Computed values

According to rVV10, LiNCO (Cmcm) has a unit cell volume (16 atoms) of 172.1 Å³.

At the PBEsol level, orthorhombic HAlSe2 (Pnma) shows a unit cell volume (Z = 4) of 308.6 Å³.

At the r2SCAN level, hexagonal Mn3Fe3As2P (P-62m) shows a cell volume V of 112.3 Å³ and a number of atoms in the cell of 9.

At the r2SCAN level, orthorhombic Mg2CuIn2 (Ibam) shows a conventional cell volume (20 atoms) of 421.2 Å³.

At the r2SCAN+rVV10 level, tetragonal In2HfBr5Cl (I4mm) shows a volume of the unit cell (18 atoms) of 557.1 Å³ and a volume per atom of 30.95 Å³.

According to r2SCAN, Ca2PdPtZn (Imm2) has a volume of the conventional unit cell of 210.1 Å³ and a number of atoms in the cell of 10.

At the r2SCAN level, Cu2HgO (I41/amd) shows a cell volume (Z = 4) of 279.8 Å³.

According to PET-MAD-S 1.6 (machine-learned potential), SrCu3Si2 (P63/mmc) has a unit cell volume of 200.5 Å³ and a number of formula units Z of 2.

According to SevenNet-l3i5+D3(BJ) (machine-learned potential), 1T-PtS2 has a volume of the unit cell of 53.04 Å³, a number of atoms in the cell of 3 and a volume per atom of 17.68 Å³.

According to PBEsol, trigonal Pb3ZnS2Se2 (P3m1) has a cell volume (Z = 1) of 243.5 Å³ and a volume per atom of 30.44 Å³.

At the r2SCAN level, Ni12Cu2Al13Ge2 (P4/m) shows a unit cell volume (Z = 1) of 354.1 Å³.

At the SevenNet-0 (machine-learned potential) level, cubic CrRuFeGa (F-43m) shows a cell volume V (16 atoms) of 203.2 Å³ and a volume per atom of 12.70 Å³.

According to PBEsol, orthorhombic Zr3HfTi2Ge2P (Amm2) has a cell volume V (18 atoms) of 317.0 Å³ and a volume per atom of 17.61 Å³.

At the PBEsol level, monoclinic Ta4NbWCN5 (Pm) shows a unit-cell volume of 135.0 Å³ and a number of atoms in the cell of 12.

According to LDA, rhombohedral ScGaO3 (R32) has a unit-cell volume (hexagonal axes, Z = 6) of 313.3 Å³ and a volume per atom of 10.44 Å³.

At the r2SCAN+rVV10 level, monoclinic Rb2PaU2Se6 (C2/m) shows a unit-cell volume (Z = 2) of 751.5 Å³.

According to PBEsol, tetragonal HgZnSn2Bi4 (I-4) has a volume of the unit cell (16 atoms) of 574.5 Å³.

At the r2SCAN level, tetragonal Cu2NiGe (P4/mmm) shows a unit cell volume (Z = 1) of 47.36 Å³ and a volume per atom of 11.84 Å³.

According to r2SCAN+U, hexagonal RbFeO2 (P6322) has a conventional cell volume (Z = 4) of 275.8 Å³.

According to r2SCAN, tetragonal BePbN2 (I-42d) has a volume of the conventional unit cell (Z = 4) of 190.7 Å³ and a volume per atom of 11.92 Å³.

At the r2SCAN+rVV10 level, monoclinic CsRb(SH)(SeH) (P21) shows a unit cell volume of 345.1 Å³, a number of formula units Z of 2 and a volume per atom of 28.76 Å³.

According to PBEsol, monoclinic Sn6SeTe5 (P2/m) has a unit cell volume of 363.5 Å³ and a number of atoms in the cell of 12.

According to r2SCAN, rhombohedral CsTaF6 (R-3) has a volume of the unit cell (hexagonal axes, Z = 3) of 435.1 Å³.

According to r2SCAN, orthorhombic RbSeO2F (P212121) has a unit-cell volume of 378.8 Å³, a number of atoms in the cell of 20 and a volume per atom of 18.94 Å³.

According to LDA, rhombohedral ordered Ba0.2Sr0.8 (R-3m) has a unit cell volume (hexagonal axes, 15 atoms) of 734.6 Å³.

According to LDA, Mg3TeSe2 (Cmc21) has a volume of the conventional unit cell (24 atoms) of 674.5 Å³.

At the HSE06 level, Mg3TeO6 (R3) shows a conventional cell volume (hexagonal axes) of 316.5 Å³ and a number of atoms in the cell of 30.

According to LDA, KRbH2F4 (I422) has a cell volume of 210.5 Å³, a number of formula units Z of 2 and a volume per atom of 13.16 Å³.

According to PBEsol, monoclinic Mg3VO4 (P2/c) has a cell volume of 149.4 Å³ and a number of atoms in the cell of 16.

According to LDA, C15 LuFe2 (Fd-3m) has a volume of the conventional unit cell (Z = 8) of 328.1 Å³ and a volume per atom of 13.67 Å³.

According to r2SCAN, cubic Cr3Co (Pm-3n) has a unit-cell volume of 88.68 Å³ and a number of formula units Z of 2.

At the SevenNet-0 (machine-learned potential) level, GaNbO4 (Pnc2) shows a unit cell volume (12 atoms) of 133.7 Å³ and a volume per atom of 11.14 Å³.